Q: What does r²SCAN give for intermetallic HfAuAl (F-43m)?
A: The conduction-band effective mass is 0.38 m_e.

Task: estimate the LDA result for Sc2ZnGeO6 (R3).
Answer: conduction-band effective mass 0.51 m_e

Q: What does GLLB-SC give for BaBeAsH (P3m1)?
A: The conduction-band effective mass is 0.75 m_e.

Task: estimate the PBEsol+D3(BJ) result for Cd3Be2S5 (Imm2).
Answer: conduction-band effective mass 0.20 m_e

Task: estimate the WC result for O3-LiCrO2 (+1.6% axial strain in the [0001] direction) (remark: not the ground state).
Answer: conduction-band effective mass 1.16 m_e

Task: estimate the r2SCAN+rVV10 result for NaGeAsSe3 (P21/m).
Answer: conduction-band effective mass 0.23 m_e

Task: estimate the r2SCAN+U+rVV10 result for Fr2MoOCl5 (I4mm).
Answer: conduction-band effective mass 14.00 m_e

Task: estimate the TASK result for intermetallic Be8CoIrAl2 (P-4m2).
Answer: conduction-band effective mass 0.36 m_e

Task: estimate the AM05 result for KAsS2 (P-3m1).
Answer: conduction-band effective mass 0.21 m_e

Q: What does r2SCAN+U give for yttrium vanadium oxide (Y2V3O9) (P2_1)?
A: The conduction-band effective mass is 8.00 m_e.

Task: estimate the r²SCAN result for Ge7Si9 (P1).
Answer: conduction-band effective mass 0.31 m_e

Task: estimate the HSE06+D3 result for a sheet of BiInSb2Se6 (Cm) (2 layers).
Answer: conduction-band effective mass 0.15 m_e

Task: estimate the r²SCAN result for barium germanide (Ba2Ge) (Fm-3m).
Answer: conduction-band effective mass 0.84 m_e

Task: estimate the r2SCAN+U result for calcium bismuth manganese oxide (CaBiMnO5) (P2_1/c).
Answer: conduction-band effective mass 2.20 m_e

Task: estimate the r2SCAN+rVV10 result for C2H12B2N2 (P21/c).
Answer: conduction-band effective mass 1.60 m_e

Task: estimate the r²SCAN result for Cd5BeS3Te3 (Cm) (-3.6% biaxial (001) strain at constant perpendicular cell length).
Answer: conduction-band effective mass 0.17 m_e